Calculated properties

Q: What does r2SCAN+rVV10 give for In1 O5 Sr4 (No. 79)?
A: The shear modulus G is 49 GPa and the elastic modulus (E) is 124 GPa.